DFT results

[HISS] InGa4AlP6 in #156: transverse speed of sound in a polycrystal = 3.741 km/s, elastic Debye temperature = 448.8 K
[PET-OMat-S (machine-learned potential)] LaLuCo2Si2 in #74 (remark: doubtful: it relaxed to a cell whose proportions differ from the given one's by over 8%): transverse speed of sound in a polycrystal = 2.443 km/s, elastic Debye temperature = 306.8 K
[MACE-MPA-0 (machine-learned potential)] Zr8FeNi3 in #89: transverse speed of sound in a polycrystal = 2.006 km/s, elastic Debye temperature = 254.4 K
[r²SCAN] CoMn2NbO6 in P1: transverse speed of sound in a polycrystal = 3.155 km/s, elastic Debye temperature = 475.6 K
[EAM (force field)] Co2Cu2Ag3Al in P4mm (remark: doubtful: it relaxed to a cell whose proportions differ from the given one's by over 8%): transverse speed of sound in a polycrystal = 2.202 km/s, elastic Debye temperature = 302.6 K
[MACE-MPA-0 (machine-learned potential)] BaIrRhO6 in #162: transverse speed of sound in a polycrystal = 2.061 km/s, elastic Debye temperature = 275.2 K